Simulation summary

* Li₇IrO₆ (space group R3, no. 146): r2SCAN meta-GGA volume 8.9 Å³/atom